With r2SCAN+rVV10, we obtain for K2La2PaSe6 (space group C2/m) a distance to the next valence band of its spin of 1.77 eV and a distance to the valence top of the other spin of 1.81 eV.
With r2SCAN+rVV10, we obtain for TeO3 (space group C2/m) a mean phonon frequency (Te) of 246 cm-1 and a mean phonon frequency (O) of 484 cm-1.
With DFT (r2SCAN), we obtain for Ba2Sr6Mg (space group Immm) a density of 2.71 g/cm³.
Calculations on Co3Bi (space group I4/mmm) with DFT-PBEsol yield an elastic constant C12 of 143.6 GPa, an elastic constant C13 of 148.4 GPa, an elastic constant C33 of 210.0 GPa, an elastic constant C44 of 73.34 GPa, a largest spin moment on one atom of 1.247 μB and a Poisson's ratio (Hill average) of 0.344.
Calculations on AsP (space group P-3m1) with r2SCAN+rVV10 yield an interband onset of 1.79 eV, a sunlight absorbed by an opaque piece of 68 %, a daylight through a 10 nm film of 52 %, a width of hyperbolic range of 0.00 eV and a mean interband ε2 from 800 to 2500 nm of 0.00.
Calculations on amorphous Sb57S43 with r2SCAN+rVV10 (remark: a learned potential made the glass) yield a mean Born charge (S) of -2.52 e and a mean Born charge (Sb) of 1.89 e.
With HSE06 + SOC, we obtain for Cu2GaAlSe4 (space group I-4) a undoped conductivity over relaxation time (900 K) of 9.7e-05 ×10¹⁸ per Ω m s.
With r2SCAN+rVV10, we obtain for CsCeFeSe3 (space group Cmcm) a states at the Fermi level per eV per atom of its element (Ce 5d) of 0.034, a states at the Fermi level per eV per atom of its element (Ce 4f) of 0.91, a states at the Fermi level per eV per atom of its element (Fe 3d) of 0.16 and a states at the Fermi level per eV per atom of its element (Se 4p) of 0.012.
With DFT-PBEsol, we obtain for WHfMoO6 (space group P312) a lowest optical phonon at the zone centre (negative if imaginary) of 114.0 cm⁻¹.
Calculations on neutral V_Dy in DyRh2Si2 (space group I4/mmm) (Dy-rich) with DFT (r2SCAN) yield a unrelaxed formation energy of 4.46 eV and a change of net moment without 4f moments of 0.0 μB.
Calculations on TiCoPdSn (space group I-4m2) with DFT (r2SCAN) yield an electrons per atom (filled shells, Sn 5s) of 1.3, a band centre from the Fermi level (filled shells, Sn 5s) of -8.78 eV, an electrons per atom (filled shells, Sn 5p) of 3.2 and a band centre from the Fermi level (filled shells, Sn 5p) of -3.96 eV.
Calculations on BaSr2SnN (space group P4/mmm) with r2SCAN+rVV10 yield an interband ε2 (0.5 eV) of 14, an interband ε2 (0.75 eV) of 6.8, an interband ε2 (1 eV) of 3.4, an interband ε2 (1.25 eV) of 1.7, an interband ε2 (1.5 eV) of 1.0 and an interband ε2 (2 eV) of 3.4.